formula; space group; case; theory; volume per atom [Å³/atom]
Ni₂Cu₂Al₃; I4mm, no. 107; -1.2% equibiaxial strain in (001); PET-MAD-S 1.6 (machine-learned potential); 11.9